Task: estimate the r2SCAN+rVV10 result for CuC2O2N2H10Cl2 (P-1, triclinic).
Answer: linear pressure coefficient of Eg -63.9 meV/GPa, calculated slope of Eg versus the natural logarithm of volume 1.37 eV, calculated hydrostatic deformation potential of the lowest direct gap (dE/d ln V) 1.00 eV, logarithmic derivative of the magnetic moment with respect to volume 0.19 and bulk modulus −V(∂P/∂V) 21.4 GPa